First-principles data

Ni2IrO5 (space group P-1)
functional: r2SCAN+U
magnetization M: 0.3 μB/atom

cubic LiTiCoH₆ (space group F-43m)
functional: r2SCAN meta-GGA
magnetization M: 0.2 μB/atom

monoclinic VMoO₅ (space group Cc)
functional: r2SCAN+U
magnetization M: 0.0 μB/atom

V2Hf2O7 (space group C2/m)
functional: r2SCAN meta-GGA
magnetization M: 0.4 μB/atom

ferroelectric perovskite CdTiO₃ (space group Pna2₁)
functional: r2SCAN meta-GGA
magnetization M: 0.0 μB/atom

Fe3RhAs4 (space group Pm)
functional: r2SCAN meta-GGA
magnetization M: 0.0 μB/atom

KNiFe2Br8 (space group P1)
functional: r2SCAN+U+rVV10
magnetization M: 0.6 μB/atom

LiCuVF6 (space group P312)
functional: r2SCAN meta-GGA
remark: doubtful
magnetization M: 0.1 μB/atom

tetragonal AgGa₂S₄ (space group P-42m)
functional: r2SCAN meta-GGA
magnetization M: 0.1 μB/atom

MnIrCoAl (space group P4/nmm), +0.8% uniaxial strain along [001]
functional: HSE06 hybrid DFT
magnetization M: 1.3 μB/atom

monoclinic Sc₄Fe₂In₅ (space group P2/m)
functional: r2SCAN meta-GGA
magnetization M: 0.2 μB/atom

hexagonal HfNb₃S₆ (space group P6₃22)
functional: r2SCAN meta-GGA
magnetization M: 0.1 μB/atom

tetragonal MnAgIn₂S₄ (space group I-42m)
functional: v2-sregTM
magnetization M: 0.5 μB/atom

monoclinic Ag₅Cd₃ (space group C2/m)
functional: r2SCAN+rVV10
magnetization M: 0.0 μB/atom

monoclinic Cs₈Fe₂O₇ (space group P2₁/c)
functional: r2SCAN+U
magnetization M: 0.0 μB/atom

tetragonal NdAuIn₃ (space group I4mm)
functional: mBEEF
magnetization M: 0.7 μB/atom

triclinic Cu₂Br₁₃ (space group P-1)
functional: r2SCAN+rVV10
magnetization M: 0.0 μB/atom

monoclinic Zr₄RuSi₄ (space group C2/m)
functional: r2SCAN meta-GGA
magnetization M: 0.0 μB/atom

cubic TiMnRhIr (space group F-43m)
functional: r2SCAN meta-GGA
magnetization M: 1.2 μB/atom

cubic Mg₆AlO₈ (space group Fm-3m)
functional: r2SCAN meta-GGA
magnetization M: 0.1 μB/atom

tetragonal IrPd₄Pt₁₅ (space group P4/mmm)
functional: r2SCAN meta-GGA
magnetization M: 0.2 μB/atom

orthorhombic HgZn₂Te₂Se (space group Cmc2₁)
functional: r2SCAN+rVV10
magnetization M: 0.0 μB/atom

tetragonal Mn₂AuCuN (space group P4/mmm)
functional: BEEF-vdW
magnetization M: 0.0 μB/atom

FePdPt2 (space group P4/mmm)
functional: DFT-LDA
magnetization M: 1.0 μB/atom